DFT results

r2SCAN+U predicts that NiPaF6 (space group Fm-3m) has a convex hull distance ΔE_hull of 85 meV atom⁻¹, a density of 4.54 g/cm³ and a formation energy E_f calculated with spin–orbit coupling (SOC) of -3.413 eV atom⁻¹.

r2SCAN+U predicts that Cr(BF4)2 (space group C2/c) (at 300 K) has a median heat-carrier speed in the least thermally conductive direction of 1.1 km/s and a median lifetime of heat-carrying phonons along the direction of lowest thermal conductivity of 2.3 ps.

r2SCAN+rVV10 predicts that FrLiCdS2 (space group I-4m2) has an EFG Vzz (Fr) of -4.00 ×10²¹ V/m², an EFG asymmetry (Fr) of 0.00, an EFG Vzz (Li) of -0.021 ×10²¹ V/m², an EFG asymmetry (Li) of 0.00, a size of the Li NMR quadrupolar coupling CQ of 0.021 MHz and a highest zero-field quadrupole resonance frequency of the Li nuclei of 0.010 MHz.

r2SCAN+rVV10 shifted to the HSE06 gap gives NaSmSe2 (space group R-3m) a refractive index perpendicular to the c axis at 589 nm of 2.60 and a refractive index at 589 nm for light polarized along c of 2.42.

DFT-PBEsol predicts that SnHfO3 (space group R3m) has a calculated band gap of 2.6 eV.

DFT-r2SCAN predicts that CaAg4Ga2 (space group P42/mnm) has an Ag 4d orbital occupancy per atom of 9.8, a mean energy of the filled silver 4d states measured from the Fermi level of -5.16 eV, a Ga 4s orbital occupancy per atom of 1.5, a mean energy of the filled gallium 4s states measured from the Fermi level of -6.56 eV, a Ga 4p orbital occupancy per atom of 2.8 and a mean energy of the filled gallium 4p states measured from the Fermi level of -2.67 eV.

DFT-r2SCAN predicts that SrZr(AsO4)2 (space group C2/m) has a ΔEf of -2.4 eV atom⁻¹.

DFT-r2SCAN predicts that Ir2CoNi (space group I-4m2) (remark: doubtful: a missing or small moment may come from starting with too little spin, or none) has a V/N of 12 Å3/atom.

DFT-PBEsol predicts that LiC2S2 (space group C2/m) has a density of 1.761 g/cm³, a ⟨dNN⟩ of 1.744 Å, a lattice constant a of 7.106 Å, a unit-cell parameter b of 10.71 Å, a c-axis length of 4.773 Å and a mean radius of the first coordination shell around the sulfur site of 1.655 Å.

DFT-r2SCAN gives S as a dilute alloying solute in FePd2Se2 (space group Ibam) (remark: it replaces Se; with a chemical potential of -0.63 eV for the replaced atom) a solution energy relative to the elemental solute of -0.68 eV.

DFT-r2SCAN predicts that BaCu2SiSeS3 (space group P1) (at a temperature of 300 K) has an a-axis lattice thermal conductivity of 0.74 W/m·K, a κL,b of 0.94 W/m·K and a lattice thermal conductivity κl in the c direction of 0.61 W/m·K.

DFT-r2SCAN gives Ca3Au4In (space group R-3m) a bulk modulus of 60 GPa.